HSEsol run on monoclinic Mg12Zn11SnSe24 (Pm) finished: unit-cell volume (48 atoms) = 1176 Å³
CHGNet 0.3.0 (machine-learned potential) run on half-Heusler LuPtBi (F-43m) finished: cell volume (Z = 4) = 298.1 Å³, volume per atom = 24.84 Å³
r²SCAN+rVV10 run on rhombohedral LaCuO3 (R-3c) finished: cell volume V (hexagonal axes, 30 atoms) = 340.8 Å³
GFN1-xTB (tight binding) run on Sn3Si5 (C2/c) finished: volume of the conventional unit cell = 817.1 Å³, number of atoms in the cell = 32, volume per atom = 25.53 Å³
r²SCAN+rVV10 run on CuBr-IV (P4/nmm) finished: conventional cell volume (4 atoms) = 85.36 Å³
r2SCAN run on orthorhombic Hg8P2Se7 (P222_1) finished: cell volume V = 958.1 Å³, number of formula units Z = 2, volume per atom = 28.18 Å³
r²SCAN+rVV10 run on orthorhombic TaV2Mn (Immm) finished: volume of the conventional unit cell = 108.8 Å³, number of formula units Z = 2, volume per atom = 13.60 Å³
optPBE-vdW run on tetragonal Hf4Pd2AgAu5 (I4mm) finished: cell volume V = 441.8 Å³, number of formula units Z = 2, volume per atom = 18.41 Å³
HISS run on tetragonal LaZnSi (P4/nmm) finished: unit-cell volume = 138.9 Å³, number of atoms in the cell = 6
r²SCAN+rVV10 run on rhombohedral Bi8Se9 (R-3m) finished: cell volume (hexagonal axes, Z = 3) = 1518 Å³, volume per atom = 29.76 Å³
PET-OMat-S (machine-learned potential) run on hexagonal YPd3Al2 (P6/mmm) finished: volume of the unit cell (Z = 1) = 106.5 Å³
r²SCAN+rVV10 run on beta-pyrochlore RbOs2O6 finished: volume of the conventional unit cell (Z = 8) = 1025 Å³
r²SCAN+rVV10 run on tetragonal KAg2VS4 (I-42m) finished: volume of the unit cell (Z = 2) = 364.5 Å³, volume per atom = 22.78 Å³
BEEF-vdW run on USi2 (I41/amd) finished: cell volume (Z = 4) = 219.1 Å³
PBE run on cubic perovskite CdTiO3 (Pm-3m) finished: unit cell volume (Z = 1) = 58.65 Å³
PET-OMat-S (machine-learned potential) run on rhombohedral In2PAs (R-3m) finished: unit cell volume (hexagonal axes) = 269.6 Å³, number of formula units Z = 3
PBEsol run on tetragonal WRuCo2 (I-4m2) finished: unit cell volume (Z = 2) = 98.44 Å³
MACE-MPA-0 (machine-learned potential) run on rock-salt SnS finished: cell volume = 201.1 Å³, number of atoms in the cell = 8
optB86b-vdW run on tetragonal HfAu (P4/nmm) finished: cell volume = 76.48 Å³, number of formula units Z = 2
LDA run on cubic Ag3SeH (Pm-3m) finished: cell volume V (Z = 1) = 72.95 Å³
PBE run on 2H-ZnSe finished: unit cell volume (Z = 2) = 97.10 Å³, volume per atom = 24.27 Å³
GAM run on monoclinic NbAl5 (Cm) finished: conventional cell volume (12 atoms) = 189.1 Å³, volume per atom = 15.75 Å³
LDA run on CoIrGeSi (Pmn21) finished: cell volume (8 atoms) = 106.2 Å³
r²SCAN+U run on tetragonal LiMn2FeO4 (I-4) finished: conventional cell volume = 193.1 Å³, number of formula units Z = 2